{"compound": "Fe5Ir", "space_group": "Cmmm, No. 65", "method": "DFT-r2SCAN", "DOS at the Fermi level (SOC included) [per eV per atom]": 0.49, "E_coh with spin-orbit coupling [eV per atom]": 5.02}
{"compound": "SrPdF4", "space_group": "I4/mcm, No. 140", "method": "DFT-r2SCAN", "per-axis rms displacement of Sr atoms from equilibrium at 298 K [Å]": 0.094, "per-axis rms displacement of Pd atoms from equilibrium at 298 K [Å]": 0.087, "per-axis rms displacement of F atoms from equilibrium at 298 K [Å]": 0.118}
{"compound": "NdMn2Si2", "space_group": "I4/mmm", "method": "DFT-r2SCAN", "manganese electric field gradient (Vzz) [×10²¹ V/m²]": -0.03, "silicon electric field gradient (Vzz) [×10²¹ V/m²]": 2.69, "EFG asymmetry parameter η at the Si site": 0.00}
{"compound": "Ba2CaAg3Sb4", "space_group": "P-4m2, No. 115", "method": "r2SCAN+rVV10", "absolute value of the nuclear quadrupole coupling constant of calcium [MHz]": 0.486, "Ca NQR frequency ν_NQR (highest line) [MHz]": 0.104}